Computed values

Within DFT (r2SCAN), Pt4Pd3V2 (C2/m) is found to have a V 3d orbital occupancy per atom of 3.7, a mean energy of the filled vanadium 3d states measured from the Fermi level of -2.05 eV, a Pd 4d orbital occupancy per atom of 9.2, a mean energy of the filled palladium 4d states measured from the Fermi level of -3.19 eV, a Pt 5d orbital occupancy per atom of 8.9 and a mean energy of the filled platinum 5d states measured from the Fermi level of -3.60 eV.

Within r²SCAN+rVV10, cubic TiRu(110)/orthorhombic gold(III) oxide (010) (remark: this method failed a lab check: work of separation) is found to have a work of separation of 7.05 J m⁻².